Calculated properties

formula  symmetry  system  method  E_form of a 5 nm particle from MLFF-relaxed slabs not re-relaxed in DFT [eV per atom]
Sr5Si2IF  I4/mcm  face: (0 0 1)  r2SCAN, with faces that a learned potential relaxed and DFT didn't  -1.150